the (100) Ti$_{2}$Al$_{3}$ surface (space group I4/mmm) (8.3 Å film) was studied in HSE06, where its density of states within about 0.2 eV of the Fermi level equals 0.493 states/eV per atom.
RaGd$_{2}$PtO$_{5}$ (space group P4/mbm) was studied in HSE06, where its calculated least direct gap equals 4.12 eV and its calculated band gap with spin-orbit coupling equals 3.92 eV.
Y$_{2}$Si(PO$_{4}$)$_{2}$(P$_{2}$O$_{7}$) (space group P2$_{1}$2$_{1}$2) was studied in r2SCAN (remark: signs depend on the cell's orientation), where its electrons' part of the Pockels coefficient (r41) equals -0.12 pm/V, its electrons' part of the Pockels coefficient (r52) equals -0.13 pm/V and its electrons' part of the Pockels coefficient (r63) equals -0.13 pm/V.
SbSe$_{2}$ (space group C2/m) was studied in r²SCAN+rVV10 and r²SCAN, where its hole Frohlich coupling equals 0.954, its hole polaron binding equals 14 meV, its hole polaron mass equals 0.31 m_e and its mean longitudinal polar phonon equals 15 meV.
A defect pair of an indium-for-tin substitution and an indium-for-tin substitution ($\mathrm{In_{Sn}}$–$\mathrm{In_{Sn}}$) in rutile SnO$_{2}$ (space group P4$_{2}$/mnm) was studied in PBE0, where its transition level above valence band (+1/0) equals 0.59 eV, its transition level above valence band (0/-1) equals 1.01 eV and its transition level above valence band (-1/-2) equals 1.55 eV.
Within r2SCAN, Na5Al3F14 (space group P4/mnc) is found to have an electron density of states mass of 0.57 m_e, an effective density of conduction states at 300 K of 1.1e+19 per cm³, a distance to the next conduction band of 1.49 eV, a hole mass of 11 m_e, a hole density of states mass of 17 m_e and an effective density of valence states at 300 K of 1.7e+21 per cm³.
Within HSE06, Ba$_{4}$PBiO (space group I4mm) is found to have a calculated smallest direct gap of 1.149 eV and a hole mass (harmonic mean over directions) of 0.314 m_e.
ZnBe$_{3}$Te$_{4}$ (space group P3m1) was studied in r2SCAN, where its net moment equals 0.00 μB/atom.